Simulation summary

Compound	Symmetry	Functional	Result
monoclinic Ti6P2N	C2/m, monoclinic	r²SCAN	average Ti Bader charge 1.00 e; average P Bader charge -2.07 e; average N Bader charge -1.89 e
C11H19NO6	P21	r2SCAN+rVV10	average C Bader charge 0.64 e; average H Bader charge 0.08 e; average O Bader charge -1.20 e; average N Bader charge -1.29 e
orthorhombic RhIn2Sn intermetallic	Cmcm, orthorhombic	r²SCAN	average Rh Bader charge -0.91 e; average In Bader charge 0.27 e; average Sn Bader charge 0.37 e
orthorhombic ordered Ta0.5Nb0.5W7	Cmmm, orthorhombic	r²SCAN	average Ta Bader charge 0.78 e; average Nb Bader charge 0.83 e; average W Bader charge -0.12 e
tetragonal Ca2InSn2 intermetallic	P4/mbm, tetragonal	r²SCAN	average Ca Bader charge 1.36 e; average In Bader charge -0.41 e; average Sn Bader charge -1.15 e
monoclinic Zn2Ga6Sn intermetallic	C2/m, monoclinic	r²SCAN	average Zn Bader charge 0.08 e; average Ga Bader charge -0.06 e; average Sn Bader charge 0.19 e
tetragonal lanthanum ruthenium platinum germanide La2Ru3PtGe4	P-4m2, tetragonal	r²SCAN	average La Bader charge 1.59 e; average Ru Bader charge -0.54 e; average Pt Bader charge -1.02 e; average Ge Bader charge -0.13 e
tetragonal zirconium indium antimonide ZrIn2Sb	P4mm, tetragonal	r²SCAN	average Zr Bader charge 1.26 e; average In Bader charge -0.15 e; average Sb Bader charge -0.96 e
tetragonal SnCuSeF	P4/nmm, tetragonal	r²SCAN	average Cu Bader charge 0.37 e; average Sn Bader charge 1.35 e; average Se Bader charge -0.90 e; average F Bader charge -0.83 e
La2Cu5Al5	Pmmm	r²SCAN	average La Bader charge 1.41 e; average Cu Bader charge -1.10 e; average Al Bader charge 0.53 e
tetragonal Ir4SiP	P4/mmm, tetragonal	r²SCAN	average Ir Bader charge -0.55 e; average Si Bader charge 1.90 e; average P Bader charge 0.31 e
monoclinic Nd4CuTe5O15Cl3	C2, monoclinic	r²SCAN	average Nd Bader charge 2.30 e; average Cu Bader charge 0.65 e; average Te Bader charge 2.35 e; average Cl Bader charge -0.70 e; average O Bader charge -1.30 e